{"compound": "KGd2CuS4", "space_group": "Cmcm", "method": "r2SCAN shifted to the HSE06 gap", "calculated blueshift of the absorption onset from the bandgap [eV]": 0.36, "direct absorption onset at α = 10 μm⁻¹ [eV]": 3.26, "direct-transition absorption coefficient α(589 nm) [per μm]": 0.0063, "limiting efficiency of a 0.5-micrometre-thick solar cell based on the direct absorption spectrum [%]": 11.0}
{"compound": "NO₂RhF₆", "space_group": "No. 10", "method": "r2SCAN+rVV10 shifted to the HSE06 gap", "calculated blueshift of the absorption onset from the bandgap [eV]": 0.04, "direct absorption onset at α = 10 μm⁻¹ [eV]": 2.12, "limiting efficiency of a 0.5-micrometre-thick solar cell based on the direct absorption spectrum [%]": 8.6}
{"compound": "Ca2YOsO6", "space_group": "P21/c", "method": "r2SCAN shifted to the HSE06 gap", "calculated blueshift of the absorption onset from the bandgap [eV]": 0.48, "direct absorption onset at α = 10 μm⁻¹ [eV]": 3.02, "direct-transition absorption coefficient α(589 nm) [per μm]": 0.00, "limiting efficiency of a 0.5-micrometre-thick solar cell based on the direct absorption spectrum [%]": 5.3}
{"compound": "In₂PoSe₂", "space_group": "No. 109", "method": "r2SCAN+rVV10 shifted to the HSE06 gap", "calculated blueshift of the absorption onset from the bandgap [eV]": 0.04, "direct absorption onset at α = 10 μm⁻¹ [eV]": 2.66, "direct-transition absorption coefficient α(589 nm) [per μm]": 2.7, "limiting efficiency of a 0.5-micrometre-thick solar cell based on the direct absorption spectrum [%]": 24.4}
{"compound": "MnBi₄Se₇", "space_group": "No. 12", "method": "r2SCAN+rVV10 shifted to the HSE06 gap", "calculated blueshift of the absorption onset from the bandgap [eV]": 0.27, "direct absorption onset at α = 10 μm⁻¹ [eV]": 1.86, "direct-transition absorption coefficient α(589 nm) [per μm]": 26, "limiting efficiency of a 0.5-micrometre-thick solar cell based on the direct absorption spectrum [%]": 26.3}
{"compound": "aluminum monoselenide", "space_group": "No. 194", "method": "r2SCAN+rVV10 shifted to the HSE06 gap", "calculated blueshift of the absorption onset from the bandgap [eV]": 1.18, "direct absorption onset at α = 10 μm⁻¹ [eV]": 3.35, "direct-transition absorption coefficient α(589 nm) [per μm]": 0.00, "limiting efficiency of a 0.5-micrometre-thick solar cell based on the direct absorption spectrum [%]": 2.6}
{"compound": "Rb₂SeI₂Cl₄", "space_group": "No. 87", "method": "r2SCAN+rVV10 shifted to the HSE06 gap", "calculated blueshift of the absorption onset from the bandgap [eV]": 0.34, "direct absorption onset at α = 10 μm⁻¹ [eV]": 2.40, "direct-transition absorption coefficient α(589 nm) [per μm]": 0.00, "limiting efficiency of a 0.5-micrometre-thick solar cell based on the direct absorption spectrum [%]": 12.9}
{"compound": "C₁₃H₁₀BF₂N₃", "space_group": "No. 9", "method": "r2SCAN+rVV10 shifted to the HSE06 gap", "calculated blueshift of the absorption onset from the bandgap [eV]": 0.03, "direct absorption onset at α = 10 μm⁻¹ [eV]": 2.41, "direct-transition absorption coefficient α(589 nm) [per μm]": 0.00, "limiting efficiency of a 0.5-micrometre-thick solar cell based on the direct absorption spectrum [%]": 14.5}
{"compound": "Ba₄P₂O", "space_group": "No. 139", "method": "r2SCAN+rVV10 shifted to the HSE06 gap", "calculated blueshift of the absorption onset from the bandgap [eV]": 0.03, "direct absorption onset at α = 10 μm⁻¹ [eV]": 2.45, "direct-transition absorption coefficient α(589 nm) [per μm]": 7.6, "limiting efficiency of a 0.5-micrometre-thick solar cell based on the direct absorption spectrum [%]": 31.4}
{"compound": "PaTl₂NaSe₄", "space_group": "No. 10", "method": "r2SCAN shifted to the HSE06 gap + spin-orbit coupling", "calculated blueshift of the absorption onset from the bandgap [eV]": 0.86, "direct absorption onset at α = 10 μm⁻¹ [eV]": 2.79, "direct-transition absorption coefficient α(589 nm) [per μm]": 1.7, "limiting efficiency of a 0.5-micrometre-thick solar cell based on the direct absorption spectrum [%]": 11.4}
{"compound": "IrRb₄O₅", "space_group": "No. 79", "method": "r2SCAN shifted to the HSE06 gap", "calculated blueshift of the absorption onset from the bandgap [eV]": 0.04, "direct absorption onset at α = 10 μm⁻¹ [eV]": 2.58, "direct-transition absorption coefficient α(589 nm) [per μm]": 0.00, "limiting efficiency of a 0.5-micrometre-thick solar cell based on the direct absorption spectrum [%]": 11.0}
{"compound": "Y₁₂Si₅S₂₈", "space_group": "No. 1", "method": "r2SCAN shifted to the HSE06 gap", "calculated blueshift of the absorption onset from the bandgap [eV]": 0.27, "direct absorption onset at α = 10 μm⁻¹ [eV]": 3.72, "direct-transition absorption coefficient α(589 nm) [per μm]": 0.00, "limiting efficiency of a 0.5-micrometre-thick solar cell based on the direct absorption spectrum [%]": 4.9}
{"compound": "CoCuF₅", "space_group": "No. 71", "method": "r2SCAN+U shifted to the HSE06 gap", "calculated blueshift of the absorption onset from the bandgap [eV]": 0.48, "direct absorption onset at α = 10 μm⁻¹ [eV]": 3.20, "direct-transition absorption coefficient α(589 nm) [per μm]": 0.00, "limiting efficiency of a 0.5-micrometre-thick solar cell based on the direct absorption spectrum [%]": 3.5}
{"compound": "Sr₃Fe₂CmO₈", "space_group": "No. 38", "method": "r2SCAN+U shifted to the HSE06 gap", "calculated blueshift of the absorption onset from the bandgap [eV]": 0.17, "direct absorption onset at α = 10 μm⁻¹ [eV]": 1.26, "limiting efficiency of a 0.5-micrometre-thick solar cell based on the direct absorption spectrum [%]": 26.8}
{"compound": "GaAgTeS", "space_group": "No. 24", "method": "r2SCAN+rVV10 shifted to the HSE06 gap", "calculated blueshift of the absorption onset from the bandgap [eV]": 0.16, "direct absorption onset at α = 10 μm⁻¹ [eV]": 2.79, "direct-transition absorption coefficient α(589 nm) [per μm]": 3.3, "limiting efficiency of a 0.5-micrometre-thick solar cell based on the direct absorption spectrum [%]": 25.1}
{"compound": "Bi₂Na₃SbS₆", "space_group": "No. 12", "method": "r2SCAN shifted to the HSE06 gap", "calculated blueshift of the absorption onset from the bandgap [eV]": 0.62, "direct absorption onset at α = 10 μm⁻¹ [eV]": 2.88, "direct-transition absorption coefficient α(589 nm) [per μm]": 0.52, "limiting efficiency of a 0.5-micrometre-thick solar cell based on the direct absorption spectrum [%]": 13.8}
{"compound": "MnPbNaO₄", "space_group": "No. 74", "method": "r2SCAN+U shifted to the HSE06 gap", "calculated blueshift of the absorption onset from the bandgap [eV]": 0.91, "direct absorption onset at α = 10 μm⁻¹ [eV]": 3.85, "direct-transition absorption coefficient α(589 nm) [per μm]": 0.090, "limiting efficiency of a 0.5-micrometre-thick solar cell based on the direct absorption spectrum [%]": 7.3}
{"compound": "ScPSe4", "space_group": "P-1", "method": "r2SCAN+rVV10 shifted to the HSE06 gap", "calculated blueshift of the absorption onset from the bandgap [eV]": 0.20, "direct absorption onset at α = 10 μm⁻¹ [eV]": 2.87, "direct-transition absorption coefficient α(589 nm) [per μm]": 1.2, "limiting efficiency of a 0.5-micrometre-thick solar cell based on the direct absorption spectrum [%]": 20.4}
{"compound": "BiEuO₂I", "space_group": "No. 11", "method": "r2SCAN shifted to the HSE06 gap", "calculated blueshift of the absorption onset from the bandgap [eV]": 0.00, "direct absorption onset at α = 10 μm⁻¹ [eV]": 1.85, "direct-transition absorption coefficient α(589 nm) [per μm]": 17, "limiting efficiency of a 0.5-micrometre-thick solar cell based on the direct absorption spectrum [%]": 29.1}
{"compound": "Cr₂ScK₃Se₆", "space_group": "No. 12", "method": "r2SCAN shifted to the HSE06 gap", "calculated blueshift of the absorption onset from the bandgap [eV]": 0.42, "direct absorption onset at α = 10 μm⁻¹ [eV]": 2.27, "direct-transition absorption coefficient α(589 nm) [per μm]": 0.078, "limiting efficiency of a 0.5-micrometre-thick solar cell based on the direct absorption spectrum [%]": 15.0}
{"compound": "PaV3O6", "space_group": "R3", "method": "r2SCAN+U shifted to the HSE06 gap", "calculated blueshift of the absorption onset from the bandgap [eV]": 0.00, "direct absorption onset at α = 10 μm⁻¹ [eV]": 1.76, "direct-transition absorption coefficient α(589 nm) [per μm]": 23, "limiting efficiency of a 0.5-micrometre-thick solar cell based on the direct absorption spectrum [%]": 30.9}
{"compound": "Er₂BaTe₄", "space_group": "No. 62", "method": "r2SCAN+rVV10 shifted to the HSE06 gap", "remark": "4f levels left out", "calculated blueshift of the absorption onset from the bandgap [eV]": 0.81, "direct absorption onset at α = 10 μm⁻¹ [eV]": 2.75, "direct-transition absorption coefficient α(589 nm) [per μm]": 0.87, "limiting efficiency of a 0.5-micrometre-thick solar cell based on the direct absorption spectrum [%]": 13.4}
{"compound": "PdEuKO₃", "space_group": "No. 12", "method": "r2SCAN shifted to the HSE06 gap", "calculated blueshift of the absorption onset from the bandgap [eV]": 0.22, "direct absorption onset at α = 10 μm⁻¹ [eV]": 2.34, "direct-transition absorption coefficient α(589 nm) [per μm]": 0.00, "limiting efficiency of a 0.5-micrometre-thick solar cell based on the direct absorption spectrum [%]": 16.4}
{"compound": "MnCd₂Se₃", "space_group": "No. 9", "method": "r2SCAN+rVV10 shifted to the HSE06 gap", "calculated blueshift of the absorption onset from the bandgap [eV]": 0.05, "direct absorption onset at α = 10 μm⁻¹ [eV]": 3.35, "direct-transition absorption coefficient α(589 nm) [per μm]": 1.3, "limiting efficiency of a 0.5-micrometre-thick solar cell based on the direct absorption spectrum [%]": 20.3}
{"compound": "BiBaLiS₃", "space_group": "No. 11", "method": "r2SCAN+rVV10 shifted to the HSE06 gap", "calculated blueshift of the absorption onset from the bandgap [eV]": 0.18, "direct absorption onset at α = 10 μm⁻¹ [eV]": 3.33, "direct-transition absorption coefficient α(589 nm) [per μm]": 0.00, "limiting efficiency of a 0.5-micrometre-thick solar cell based on the direct absorption spectrum [%]": 9.0}
{"compound": "CoAcSr₂O₅", "space_group": "No. 140", "method": "r2SCAN+U shifted to the HSE06 gap", "calculated blueshift of the absorption onset from the bandgap [eV]": 0.56, "direct absorption onset at α = 10 μm⁻¹ [eV]": 3.57, "direct-transition absorption coefficient α(589 nm) [per μm]": 0.00, "limiting efficiency of a 0.5-micrometre-thick solar cell based on the direct absorption spectrum [%]": 3.8}
{"compound": "BiAg₂Cl₅", "space_group": "No. 15", "method": "r2SCAN shifted to the HSE06 gap + spin-orbit coupling", "calculated blueshift of the absorption onset from the bandgap [eV]": 0.12, "direct absorption onset at α = 10 μm⁻¹ [eV]": 2.93, "direct-transition absorption coefficient α(589 nm) [per μm]": 0.00, "limiting efficiency of a 0.5-micrometre-thick solar cell based on the direct absorption spectrum [%]": 9.9}
{"compound": "PaNa₂Se₃", "space_group": "No. 12", "method": "r2SCAN+rVV10 shifted to the HSE06 gap", "calculated blueshift of the absorption onset from the bandgap [eV]": 0.00, "direct absorption onset at α = 10 μm⁻¹ [eV]": 4.32, "direct-transition absorption coefficient α(589 nm) [per μm]": 0.00, "limiting efficiency of a 0.5-micrometre-thick solar cell based on the direct absorption spectrum [%]": 11.3}
{"compound": "Pb₂TeBr₂", "space_group": "No. 164", "method": "r2SCAN+rVV10 shifted to the HSE06 gap", "calculated blueshift of the absorption onset from the bandgap [eV]": 0.35, "direct absorption onset at α = 10 μm⁻¹ [eV]": 2.84, "direct-transition absorption coefficient α(589 nm) [per μm]": 0.00, "limiting efficiency of a 0.5-micrometre-thick solar cell based on the direct absorption spectrum [%]": 11.4}
{"compound": "NpThCa₂N₄", "space_group": "No. 10", "method": "r2SCAN shifted to the HSE06 gap", "calculated blueshift of the absorption onset from the bandgap [eV]": 0.01, "direct absorption onset at α = 10 μm⁻¹ [eV]": 1.88, "direct-transition absorption coefficient α(589 nm) [per μm]": 13, "limiting efficiency of a 0.5-micrometre-thick solar cell based on the direct absorption spectrum [%]": 32.7}
{"compound": "Tl3La2NpTe6", "space_group": "C2/m", "method": "r2SCAN+rVV10 shifted to the HSE06 gap", "calculated blueshift of the absorption onset from the bandgap [eV]": 0.42, "direct absorption onset at α = 10 μm⁻¹ [eV]": 2.22, "direct-transition absorption coefficient α(589 nm) [per μm]": 8.7, "limiting efficiency of a 0.5-micrometre-thick solar cell based on the direct absorption spectrum [%]": 20.8}
{"compound": "PtRb₂C₂", "space_group": "No. 164", "method": "r2SCAN shifted to the HSE06 gap + spin-orbit coupling", "calculated blueshift of the absorption onset from the bandgap [eV]": 0.00, "limiting efficiency of a 0.5-micrometre-thick solar cell based on the direct absorption spectrum [%]": 32.1}